Calculated properties

We ran SevenNet-l3i5 (machine-learned potential) on Ge1 N4 Si1 Sn1 (I212121, no. 24) and found that its cell volume is 341.4 Å³ and its number of formula units Z is 4.
When Mg2Si5N8 (Cc) is calculated with r²SCAN+rVV10, the conventional cell volume (Z = 4) is 669.6 Å³ and the volume per atom is 11.16 Å³.
When Ru3 Si1 Zn2 (Cmmm, no. 65) is calculated with HSE, the cell volume is 156.2 Å³, the number of atoms in the cell is 12 and the volume per atom is 13.01 Å³.
We ran SevenNet-0+D3(BJ) (machine-learned potential) on Br2 Cl2 Mo1 O1 (P1, no. 1) (remark: doubtful) and found that its unit cell volume is 140.6 Å³, its number of atoms in the cell is 6 and its volume per atom is 23.43 Å³.
We ran HSEsol on Ag1 Cu1 Nb4 (P4mm, no. 99) and found that its volume of the unit cell is 98.82 Å³ and its number of atoms in the cell is 6.
When Co1 Mn1 O4 (Cmmm, no. 65) is calculated with r²SCAN, the cell volume V (12 atoms) is 106.3 Å³ and the volume per atom is 8.860 Å³.
We ran r²SCAN on Cr1 S1 (P63/mmc, no. 194) and found that its conventional cell volume (4 atoms) is 63.88 Å³ and its volume per atom is 15.97 Å³.
When ordered ZnAl0.5In1.5O4 (R-3m, no. 166) is calculated with SevenNet-0 (machine-learned potential), the volume of the unit cell (hexagonal axes) is 521.2 Å³, the number of atoms in the cell is 42 and the volume per atom is 12.41 Å³.
We ran r²SCAN on Nb1 O4 Y1 (Imm2, no. 44) and found that its conventional cell volume (12 atoms) is 263.1 Å³ and its volume per atom is 21.93 Å³.
We ran GGA-PBEsol on Fe1 Ni5 (Cmmm, no. 65) and found that its volume of the unit cell is 126.2 Å³ and its number of atoms in the cell is 12.
We ran MACE-MPA-0 (machine-learned potential) on Zr3Nb2O10 (C2/m) and found that its unit-cell volume is 332.3 Å³ and its number of formula units Z is 2.
When Cu1 Rh3 (R-3m, no. 166) is calculated with MACE-MPA-0 (machine-learned potential), the unit-cell volume (hexagonal axes) is 165.2 Å³ and the number of formula units Z is 3.
When B2 O9 S2 (C2, no. 5) is calculated with r²SCAN+D4, the unit cell volume is 271.9 Å³, the number of atoms in the cell is 26 and the volume per atom is 10.46 Å³.
We ran r²SCAN on La5Pb3C (P63/mcm) and found that its volume of the unit cell (18 atoms) is 562.1 Å³.
When Al2 B1 N3 (P63mc, no. 186) is calculated with PET-MAD-S 1.6 (machine-learned potential), the unit-cell volume is 107.4 Å³ and the number of formula units Z is 2.
We ran r²SCAN on Ba5Sb2OTe (P4/mmm) and found that its unit cell volume is 349.2 Å³ and its number of formula units Z is 1.
We ran SevenNet-l3i5 (machine-learned potential) on ordered Zr0.5Ti0.5O2 (P2/c, no. 13) and found that its unit-cell volume is 159.5 Å³ and its number of atoms in the cell is 12.
We ran r²SCAN+SOC on KZrF5 (Immm) and found that its volume of the conventional unit cell (Z = 2) is 283.2 Å³ and its volume per atom is 20.23 Å³.
When Ir3 Os3 Ta1 W1 (P63/mmc, no. 194) is calculated with r²SCAN, the conventional cell volume is 234.4 Å³ and the number of atoms in the cell is 16.
When Pb4SeS3 (P4/mmm) is calculated with rev-vdW-DF2, the cell volume V is 217.9 Å³, the number of atoms in the cell is 8 and the volume per atom is 27.23 Å³.
We ran DFT-LDA on 1T-MoTe2 (P-3m1, no. 164) and found that its unit cell volume (Z = 1) is 72.11 Å³ and its volume per atom is 24.04 Å³.
We ran GGA-PBEsol on Ga2 In1 Sb3 (I-4m2, no. 119) and found that its unit cell volume is 366.8 Å³ and its number of formula units Z is 2.
We ran r²SCAN+rVV10 on C7H7IO2 (P21, no. 4) and found that its volume of the conventional unit cell is 364.8 Å³, its number of formula units Z is 2 and its volume per atom is 10.73 Å³.
We ran DFT-LDA on Al7 Co1 (Fm-3m, no. 225) and found that its conventional cell volume is 461.5 Å³, its number of formula units Z is 4 and its volume per atom is 14.42 Å³.